Computed values

Task: estimate the r2SCAN+rVV10 result for La₂Ge₂Se (R3̄m).
Answer: conventional cell volume (hexagonal axes) 385.5 Å³ and number of formula units Z 3

Task: estimate the SevenNet-l3i5 (machine-learned potential) result for Fe3Co10Pd (P3m1).
Answer: conventional cell volume (14 atoms) 151.1 Å³ and volume per atom 10.79 Å³

Q: What does GGA-PBE give for Ni₃Cu₃Sn₂ (Pmm2)?
A: The conventional cell volume (8 atoms) is 109.6 Å³.

Task: estimate the DFT-LDA result for In₃Ga₂Al₂P₇ (R3m).
Answer: conventional cell volume (hexagonal axes, Z = 3) 921.7 Å³

Task: estimate the r2SCAN+D3(BJ) result for C18Br6 (Fdd2).
Answer: conventional cell volume (192 atoms) 3714 Å³

Q: What does r2SCAN meta-GGA give for Y11TaF36 (C2)?
A: The conventional cell volume (Z = 2) is 1101 Å³.

Task: estimate the HSE06 hybrid DFT result for Cs₂Hf₂O₅ (C2/m).
Answer: conventional cell volume (18 atoms) 368.6 Å³

Task: estimate the r2SCAN meta-GGA result for Ni₂Pd₉Ag (P4/mmm).
Answer: conventional cell volume (Z = 1) 175.0 Å³ and volume per atom 14.58 Å³